First-principles data

AuH2K in Immm, orthorhombic by vdW-DF-cx -> min. optical phonon freq. at Γ (imag. as negative) -56.83 cm^-1
MnCrSb2O8 in Cmmm by r2SCAN+U -> Mn spin moment magnitude (with SOC) 3.38 Bohr magnetons, Cr spin moment magnitude (with SOC) 2.42 Bohr magnetons
Ba2ZnBi2 in Ibam, (010) surface, ending in Ba over Bi, from the bulk band edges by r2SCAN+rVV10 -> surface EA 2.63 eV
Mg2O4Si in P-3m1, trigonal, +2% isotropic strain within the (0001) plane by rev-vdW-DF2 -> calculated lowest direct band-gap energy E_dir 4.614 eV; vs expt.: unstrained Mg2O4Si (forsterite, Pnma): band gap 8.7 eV (300 K, normal-incidence specular reflectance)
CaGaGeNSr in P21/m, monoclinic by HSE06 with spin–orbit coupling -> intrinsic σ/τ at 300 K 0.00031 ×10¹⁸ per Ω m s, intrinsic σ/τ at 600 K 0.096 ×10¹⁸ per Ω m s, intrinsic σ/τ at 900 K 0.81 ×10¹⁸ per Ω m s
LaAcO2Se in I4mm by r2SCAN meta-GGA -> energy separation ΔE to the next valence band 0.00 eV
AlGa6Mg in P4/mmm, tetragonal by r2SCAN meta-GGA -> ⟨q_Bader⟩(Mg) 1.51 e, ⟨q_Bader⟩(Ga) -0.45 e, ⟨q_Bader⟩(Al) 1.18 e
AlLi3N2 in Ia-3, cubic, Al self-interstitial by r2SCAN with HSE06 band edges (remark: further charges may be stable) -> double donor level (2+/+) above E_v 3.75 eV, double donor level (2+/+) below E_c 0.40 eV, donor level (+/0) above E_v 4.08 eV, donor level (+/0) below E_c 0.07 eV
Bi2K2S6Sn in C2/m, monoclinic by HSE06 hybrid DFT -> calculated minimum vertical gap between the valence and conduction bands 2.32 eV, calculated SOC-corrected band gap 1.69 eV, calculated lowest direct bandgap including spin-orbit interaction 1.82 eV
Nb2Ta5 (11-20) in P6/mmm, hexagonal by r2SCAN meta-GGA -> work function φ 3.64 eV
Mo2S3Te in C2/m, sheet, 1 layer by HSE12s -> calculated lowest direct band-gap energy E_dir 1.926 eV, orientationally averaged effective hole mass (harmonic average) 0.594 m₀
weberite-type O7Sm3Ta in Cmcm, orthorhombic by r2SCAN meta-GGA -> enthalpy of formation -3.65 eV per atom
AgAuCuGa in F-43m, cubic by r2SCAN meta-GGA (remark: metallic, and in good metals electrons carry most of the heat) -> K/G 6.51, longitudinal speed of sound 3.61 km s⁻¹, transverse acoustic velocity 1.29 km s⁻¹, v_m 1.47 km s⁻¹, Debye temperature T_D 176 K, minimum lattice thermal conductivity κ_min 0.56 W m⁻¹ K⁻¹
CGdRh3 in Pm-3m, cubic by DFT (PBEsol) -> spin-resolved plasma frequency ω_p (each spin) 1.6 eV, single-spin density of states at the Fermi energy 0.058 per eV per atom, electron–phonon coupling constant λ for each spin channel 0.15, transport electron-phonon coupling constant for each spin channel 0.12
CaP2Pd2 in I4/mmm, tetragonal by r2SCAN meta-GGA -> maximum phonon energy 57 meV
Magnéli phase Ti6O11 in P-1 by r2SCAN+U -> maximum sphere-projected spin moment 0.55 Bohr magnetons